crystal & functional & conventional cell volume [Å³] & number of formula units Z \\
\hline
cubic BTO & DFT (LDA) & 61.25 & 1 \\